Calculated properties

crystal & symmetry & case & theory & average frequency-normalised phonon broadening at room temperature at the r2SCAN+U level [%] & proportion of κ$_{lat}$ carried by intermode tunnelling at room temperature calculated with r2SCAN+U [%] \\
\hline
PtVO$_{4}$ & Cmmm & temperature: 300 & Boltzmann equation in r²SCAN+U & 1.0 & 0.44 \\